First-principles data

orthorhombic SnS(100) grown on monoclinic As2Te3(001) | r²SCAN+rVV10 with HSE06 band edges | conduction band discontinuity ΔEc (positive if higher in SnS) 0.56 eV